1. GeSiSe₃ (C2/m): r2SCAN+rVV10 and r2SCAN strongest Raman line 185 cm-1, strongest Raman line percent of area 36, strongest Raman line efficiency 3400 ×10⁻⁹ per cm per sr, total Raman efficiency 9400 ×10⁻⁹ per cm per sr, mean electronic permittivity 7.35
2. Pb₃TiO₅ (P2₁): r²SCAN strongest Raman line 148 cm-1, strongest Raman line percent of area 21, strongest Raman line efficiency 390 ×10⁻⁹ per cm per sr, total Raman efficiency 1900 ×10⁻⁹ per cm per sr, mean electronic permittivity 5.03
3. Zn₄B₆O₁₂Se (I-43m): r²SCAN strongest Raman line 183 cm-1, strongest Raman line percent of area 29, strongest Raman line efficiency 13 ×10⁻⁹ per cm per sr, total Raman efficiency 45 ×10⁻⁹ per cm per sr, mean electronic permittivity 3.35
4. La₃CuO₆ (P2/m): r²SCAN strongest Raman line 596 cm-1, strongest Raman line percent of area 43, strongest Raman line efficiency 3100 ×10⁻⁹ per cm per sr, total Raman efficiency 7300 ×10⁻⁹ per cm per sr, mean electronic permittivity 5.30
5. pyrargyrite silver thioantimonite: r2SCAN+rVV10 and r2SCAN strongest Raman line 315 cm-1, strongest Raman line percent of area 32, strongest Raman line efficiency 6200 ×10⁻⁹ per cm per sr, total Raman efficiency 19000 ×10⁻⁹ per cm per sr, mean electronic permittivity 8.53
6. diamond-cubic germanium (Fd-3m): r²SCAN strongest Raman line 297 cm-1, mean electronic permittivity 17.50 [experiment: electronic permittivity = 16.5]
7. beta-lithium phosphate: r²SCAN strongest Raman line 933 cm-1, strongest Raman line percent of area 64, strongest Raman line efficiency 46 ×10⁻⁹ per cm per sr, total Raman efficiency 73 ×10⁻⁹ per cm per sr, mean electronic permittivity 2.44